Simulation summary

According to derived from DFT (r²SCAN), Y2(SeO3)2(SeO4) (C2/c) has a band gap of the r2SCAN starting point for G0W0 of 4.05 eV.